Calculated properties

When Cd3HgSe4 (space group Pm) is calculated with DFT-PBEsol, the unit cell volume is 227.4 Å³ and the number of formula units Z is 1.
We ran DFT-PBEsol on HfZrO4 (space group Pmma) and found that its cell volume V is 248.2 Å³, its number of atoms in the cell is 12 and its volume per atom is 20.69 Å³.
We ran N12 on NaZn2AlSe4 (space group Ama2) and found that its volume of the conventional unit cell (32 atoms) is 779.4 Å³.
We ran DFT-PBEsol on Hf3VN4 (space group C2/m) and found that its volume of the conventional unit cell (Z = 2) is 170.2 Å³.